Computed values

| compound | space group | system | theory | result |
|---|---|---|---|---|
| LaFe6Pt2InSb24 | R-3, No. 148 | element: In | r2SCAN, harmonic | upper-to-lower edge frequency ratio of the lowest phonon band gap (r2SCAN, 1 if no gap) 1.2; r2SCAN-calculated energy of zero-point motion 27.6 meV per atom; phonon entropy at 298 K calculated with r2SCAN 1251 J/(mol K); average vibrational frequency of In (r2SCAN) 40 cm^-1; In-sublattice mean force constant at the r2SCAN level 15 N/m; single-axis r.m.s. atomic displacement √⟨u²⟩ of In at T = 0 K (r2SCAN meta-GGA) 0.0655 angstrom |
| CsTa28Nb16Bi8 | P4/mmm, No. 123 | element: Cs | r2SCAN, harmonic | upper-to-lower edge frequency ratio of the lowest phonon band gap (r2SCAN, 1 if no gap) 1; r2SCAN-calculated energy of zero-point motion 23.1 meV per atom; phonon entropy at 298 K calculated with r2SCAN 2162 J/(mol K); average vibrational frequency of Cs (r2SCAN) 40 cm^-1; Cs-sublattice mean force constant at the r2SCAN level 15 N/m |
| ZnSnBi2 | I-42d | - | r2SCAN, harmonic | upper-to-lower edge frequency ratio of the lowest phonon band gap (r2SCAN, 1 if no gap) 1.32; r2SCAN-calculated energy of zero-point motion 19.0 meV per atom; phonon entropy at 298 K calculated with r2SCAN 190.8 J/(mol K) |
| LiMg3Zn | Cmcm, No. 63 | - | r2SCAN, harmonic | upper-to-lower edge frequency ratio of the lowest phonon band gap (r2SCAN, 1 if no gap) 1.3; r2SCAN-calculated energy of zero-point motion 37.3 meV per atom; phonon entropy at 298 K calculated with r2SCAN 148.5 J/(mol K) |